Calculated properties

With DFT (r2SCAN), we obtain for orthorhombic Rh₈GeSb₂ (space group Immm) a reflectance (450 nm) of 64 %, a reflectance (550 nm) of 66 %, a reflectance (633 nm) of 68 % and a reflectance (650 nm) of 68 %.

With DFT (r2SCAN), we obtain for orthorhombic AgAuSn₈ (space group C222) a longest distance from Au to its first shell of neighbours of 2.899 Å.

With r2SCAN+U, we obtain for triclinic CrV(PO₄)₂ (space group P1) a volume of 11.7 Å³/atom.

Calculations on tetragonal ordered Sr₀.₅Ca₀.₅Ni₄Sn₂ (space group I422) with DFT (r2SCAN) yield an electrons per atom (filled shells, Ni 3d) of 9.0, a band centre from the Fermi level (filled shells, Ni 3d) of -1.68 eV, an electrons per atom (filled shells, Sn 5s) of 1.5, a band centre from the Fermi level (filled shells, Sn 5s) of -8.18 eV, an electrons per atom (filled shells, Sn 5p) of 3.3 and a band centre from the Fermi level (filled shells, Sn 5p) of -3.47 eV.

Experiment gives the interface of GaSb with AlSb a conduction band offset of 0.51 eV (in size, (100) face, AlSb on GaSb(100), photoemission) and a valence band offset of 0.42 eV (in size, AlSb grown on GaSb). Calculations on the AlSb/GaSb heterojunction on InAs(001) with HSE06 + spin-orbit coupling yield an electron barrier from the first layer into the second of -0.363 eV, a hole barrier from the first layer into the second of -0.446 eV, a calculated first layer's gap of 1.419 eV and a calculated second layer's gap of 0.610 eV.

With DFT (r2SCAN), we obtain for rhombohedral Ca₄Zn₃Sn (space group R-3m) an interband ε2 (3 eV) of 7.4 and an interband ε2 (5 eV) of 3.8.

Calculations on monoclinic Sn₂SiSe₂S₂ (space group Cm) with hybrid DFT (HSE06) yield an energy of formation of -0.47 eV/atom.

Calculations on Sc2In2Al3N7 (space group R-3m) with PET-OMAD-S (machine-learned potential) yield an energy of formation of -1.03 eV/atom.